Calculated properties

compound; symmetry; method; remark; result
HfNbMn2; P4/mmm; PBEsol; -; "unit-cell volume 57.78 Å³; number of atoms in the cell 4; volume per atom 14.44 Å³"
monoclinic Sr5Sn2; #15; PET-OMat-S (machine-learned potential); -; volume of the unit cell (Z = 4) 1200 Å³
orthorhombic FeB; #63; HSE06; doubtful; cell volume (8 atoms) 70.03 Å³
MnMo2Se4; C2/m; r2SCAN+rVV10; -; "unit cell volume 272.2 Å³; number of formula units Z 2"
tetragonal BaAgZnAs2; #119; r2SCAN; -; "unit-cell volume 234.0 Å³; number of atoms in the cell 10; volume per atom 23.40 Å³"
hexagonal YGaTl; #189; PBE; -; unit cell volume (9 atoms) 218.5 Å³
tetragonal YHfPt6; #123; r2SCAN; -; volume of the unit cell (Z = 1) 132.9 Å³
cubic RbBH4; #216; PBEsol; -; unit cell volume (Z = 4) 314.0 Å³
tetragonal MgHgZn2S4; #121; r2SCAN+rVV10; -; "conventional cell volume 344.0 Å³; number of formula units Z 2"
rhombohedral InSb3Se6; #160; HSE06+D3; -; cell volume V (hexagonal axes, 30 atoms) 756.3 Å³
orthorhombic Pb3O4; #55; PET-MAD-S 1.6 (machine-learned potential); -; cell volume V (14 atoms) 237.6 Å³
cubic CaF2; #225; LDA; -; "unit-cell volume 150.6 Å³; number of atoms in the cell 12; volume per atom 12.55 Å³"
tetragonal LiNb3Rh4Bi4; #121; r2SCAN; -; "unit cell volume 494.6 Å³; number of atoms in the cell 24; volume per atom 20.61 Å³"
monoclinic Ag3PuBr2F6; #12; r2SCAN+U; -; volume of the conventional unit cell (Z = 2) 480.2 Å³
orthorhombic Sb(BF4)F4; #63; r2SCAN+rVV10; -; "volume of the conventional unit cell 512.8 Å³; number of atoms in the cell 40"
tetragonal YPd5Te; #123; vdW-DF3-opt2; -; cell volume V (Z = 1) 128.7 Å³
SnGeBi2Sb2Te8; P2; r2SCAN; -; "volume of the unit cell 486.4 Å³; number of formula units Z 1"
orthorhombic In4GaAsSb4; #44; PBE0; -; "cell volume V 645.6 Å³; number of formula units Z 2"
rhombohedral CaBi2HfO6; #146; MN15; -; "cell volume (hexagonal axes, 30 atoms) 439.1 Å³; volume per atom 14.64 Å³"
tetragonal GaCrMoTe4; #129; r2SCAN+rVV10; -; volume of the unit cell (Z = 2) 398.0 Å³
Cu5Zn2Al; I4/mmm; r2SCAN; -; "unit cell volume 196.1 Å³; number of formula units Z 2"
LuNbO4; P2/c; MACE-MPA-0 (machine-learned potential); -; "unit-cell volume 144.9 Å³; number of formula units Z 2"
tetragonal YPt2InBi; #129; PBEsol; -; "cell volume V 228.8 Å³; number of formula units Z 2"
Ba2MnPoO6; Fm-3m; r2SCAN+U; -; "unit cell volume (40 atoms) 567.2 Å³; volume per atom 14.18 Å³"